First-principles data

Compound; Symmetry; Functional; Remark; Result
cubic Ir3Si; Fm-3m; SCAN+rVV10; -; "volume of the conventional unit cell 218.3 Å³; number of atoms in the cell 16; volume per atom 13.64 Å³"
In2Ga2N2AsSb; C2; r2SCAN; -; "cell volume V 315.2 Å³; number of atoms in the cell 16"
rhombohedral Mg2RhSr; R3m; PET-MAD-S 1.6 (machine-learned potential); -; "volume of the conventional unit cell (hexagonal axes) 312.3 Å³; number of formula units Z 3"
tetragonal MgNi2Sb2Zr; I-42d; r2SCAN; -; unit cell volume (24 atoms) 449.3 Å³
cubic SrGeF6 (strontium hexafluorogermanate); Fm-3m; r²SCAN+SOC; -; "cell volume (Z = 4) 595.0 Å³; volume per atom 18.59 Å³"
hexagonal Bi2La3Pd15; P63/mmc; r2SCAN; -; cell volume (40 atoms) 722.4 Å³
rhombohedral MgS (magnesium sulfide); R3m; HSE06; -; unit-cell volume (hexagonal axes, 18 atoms) 408.5 Å³
triclinic Ba15LiSn8Te24; P1; HSEsol; -; unit cell volume (48 atoms) 1896 Å³
tetragonal BGa3P4; P-4m2; HSE06; -; "unit cell volume 143.8 Å³; number of formula units Z 1; volume per atom 17.98 Å³"
Ti3Ru2Rh; P4/mmm; r2SCAN; -; unit cell volume (6 atoms) 87.38 Å³
KSc2NbO6; R3; MACE-MPA-0 (machine-learned potential); -; "volume of the conventional unit cell (hexagonal axes) 397.7 Å³; number of formula units Z 3; volume per atom 13.26 Å³"
tetragonal AuBaGaSn2; I4mm; optB86b-vdW; -; unit cell volume (10 atoms) 261.5 Å³
HfZr2; P6/mmm; LDA; -; "unit cell volume (3 atoms) 63.59 Å³; volume per atom 21.20 Å³"
monoclinic AlGaPtSiSr; C2; SG4; -; unit cell volume (Z = 2) 192.7 Å³
orthorhombic CdGaNi; Amm2; LDA; -; volume of the conventional unit cell (12 atoms) 194.3 Å³
monoclinic GeIrY2; P21/m; r2SCAN; -; "unit cell volume 179.3 Å³; number of formula units Z 2; volume per atom 22.42 Å³"
Mo3Ni2AgAl15; Cm; SevenNet-0 (machine-learned potential); -; "unit cell volume (Z = 2) 647.3 Å³; volume per atom 15.41 Å³"
tetragonal Mo2PdV3; P4/mmm; r2SCAN; -; "cell volume V 86.52 Å³; number of formula units Z 1; volume per atom 14.42 Å³"
monoclinic AlAs10GaIn8; Cm; r2SCAN; -; "unit-cell volume 1090 Å³; number of atoms in the cell 40; volume per atom 27.25 Å³"
tetragonal Cu2HgPbSe4; I-42m; PBEsol; -; "cell volume V (16 atoms) 398.8 Å³; volume per atom 24.93 Å³"
Mo2NiP; C2/m; r2SCAN; -; "cell volume 417.0 Å³; number of formula units Z 8"
orthorhombic AlGaNSb; Pmn21; optB88-vdW; doubtful: the cell's symmetry or starting geometry may have kept it from a lower structure; "unit cell volume 155.5 Å³; number of formula units Z 2"
tetragonal CdLiRbSe2; I-4m2; PBEsol; -; "unit cell volume 261.8 Å³; number of atoms in the cell 10"
orthorhombic N2TiV; Pmm2; SevenNet-l3i5 (machine-learned potential); -; "volume of the unit cell 36.92 Å³; number of atoms in the cell 4"